Calculated properties

r2SCAN meta-GGA predicts that a hexagonal Co12 Hf2 P7(11-20) slab (P-6) (terminated by Hf (out of Hf2P) over CoP and P and, on the other side, terminated by Co over HfP (out of Hf2P), Co, CoP and CoP) has an average surface energy of the two slab faces of 2.35 J/m2 and an azimuthally averaged mean surface stress (tensile > 0) of 0.3 N/m.
r2SCAN meta-GGA predicts that the (10-1) surface of AgHgPS4 (Pc) (ending in S over 2 S and, on the other side, ending in S over AgHgP) has an average surface energy of the two slab faces of 0.30 J/m2 and an azimuthally averaged mean surface stress (tensile > 0) of 0.1 N/m.
r2SCAN meta-GGA predicts that an orthorhombic Au6 Sc1 Y1(0 0 1) slab (Pmm2) (terminated by 2 Au over Au and, on the other side, terminated by 2 Au over YAu) has an average surface energy of the two slab faces of 1.05 J/m2 and an azimuthally averaged mean surface stress (tensile > 0) of 1.9 N/m.
r2SCAN meta-GGA predicts that an orthorhombic Al3 Au2 Hf2 Pt1 Zr1(0 1 0) slab (Amm2) (terminated by Au over Hf and, on the other side, terminated by Al over ZrPtAl) has an average surface energy of the two slab faces of 2.03 J/m2 and an azimuthally averaged mean surface stress (tensile > 0) of 1.5 N/m.
r2SCAN meta-GGA predicts that the (100) surface of Co7Ga (Fm-3m) (ending in Co3Ga over 4 Co and, on the other side, ending in 4 Co over Co3Ga) has an average surface energy of the two slab faces of 2.19 J/m2 and an azimuthally averaged mean surface stress (tensile > 0) of 2.3 N/m.
r2SCAN meta-GGA gives an orthorhombic Ba2 Cu3 Li1 O6(0 0 1) slab (Fmmm) (terminated by 2 Ba over 2 O and, on the other side, terminated by 2 O over Li) (remark: The ionisation energy lies outside the usual range, so it may be wrong) an average surface energy of the two slab faces of 0.99 J/m2, an energy of the lowest unoccupied surface state below the CBM of 0.33 eV and an azimuthally averaged mean surface stress (tensile > 0) of -0.3 N/m.